First-principles data

## rocksalt ThC in #225
r2SCAN meta-GGA results
unscreened plasma energy of free electrons: 3.43 eV
lowest plasmon: 13.67 eV
sunlight absorbed by an opaque piece: 54 %
daylight through a 10 nm film: 43 %
mean interband ε2 from 800 to 2500 nm: 18

## Y₃Ag₃HfSe₈ in #166
r²SCAN+rVV10 results
hole mass (in the ab plane): 0.68 m_e
hole mass (along c): 0.46 m_e

## CaF₂ in #62, sodium substituting for calcium, under the most favorable growth conditions for the defect
r²SCAN with HSE06 band edges results
remark: further charges may be stable
formation energy with Fermi level at valence band top (charge 0): 0.39 eV
formation energy with Fermi level at valence band top (charge -1): 2.92 eV

## ScRhGe in #62
r2SCAN meta-GGA results
lowest optical vibration at Γ: 91 cm⁻¹
highest vibration at Γ, without the longitudinal shift: 280 cm⁻¹

## C₁₈H₂₀CuN₄O₆ in #2
r²SCAN+rVV10 results
electrons per atom (filled shells, N 2p): 3.4
band centre from the valence band top (filled shells, N 2p): -4.79 eV
electrons per atom (filled shells, H 1s): 0.6
band centre from the valence band top (filled shells, H 1s): -5.86 eV
electrons per atom (filled shells, Cu 3d): 9.3
band centre from the valence band top (filled shells, Cu 3d): -2.21 eV

## Zn₂SnGeP₄ in #82
r2SCAN meta-GGA results
remark: signs depend on the cell's orientation
Pockels coefficient (r63): 2.51 pm/V
Pockels coefficient (r41): 2.49 pm/V
Pockels coefficient (r51): 0.41 pm/V
Pockels coefficient (r13): 0.37 pm/V

## Ca2NpO5 in Cmcm
HSE06 hybrid DFT results
calculated least direct gap: 3.99 eV

## perovskite KZnF₃
optB86b-vdW results
formation energy: -2.70 eV per atom

## LuInGa in #187
HSE06 hybrid DFT results
formation energy: -0.47 eV per atom

## Cs₂PdSb₂ in #63, conduction electrons
r²SCAN + SOC results
remark: The undoped crystal's own electrons and holes change the coefficient by 10 μV/K or more up to 10¹⁹ per cm³ at 900 K, and the second set's often at heavier doping and lower temperature too. Those values hang on the gap, and on giving electrons and holes the same relaxation time. HSE06 gives these bands a gap of 1.23 eV
highest power factor over relaxation time (300 K): 14 ×10¹⁰ W/(m K² s)
highest power factor over relaxation time (600 K): 33 ×10¹⁰ W/(m K² s)
highest power factor over relaxation time (900 K): 47 ×10¹⁰ W/(m K² s)

## Sc₂MgO in #166
r²SCAN with the coupling to phonons results
Sommerfeld coefficient γ in r2SCAN: 9.11 mJ/(mol K²)

## SrV6O11 in P63/mmc, (10-10) surface, ending in SrVO2 (out of SrVO4) over O
r2SCAN meta-GGA results
work function: 3.54 eV